Formula  Space group  Theory  Result
Ca2Ge3O8  #12  r2SCANh  unit-cell volume (Z = 2) 300.0 Å³; volume per atom 11.54 Å³
NaAgPb2F6  #146  r2SCAN+rVV10  unit-cell volume (hexagonal axes) 460.8 Å³; number of formula units Z 3
ScAlN2  R3m  PBEsol  unit cell volume (hexagonal axes, 12 atoms) 148.3 Å³; volume per atom 12.35 Å³
Mg2Y  #227  mBEEF  unit cell volume (Z = 8) 624.5 Å³